{"formula": "cubic Cr4HfMo", "sg": "F-43m", "case": "neutral missing Hf atom (v_Hf), 24-atom simulation cell, with respect to the elemental phases", "xc": "SevenNet-0 (machine-learned potential)", "defect formation energy [eV]": 4.41}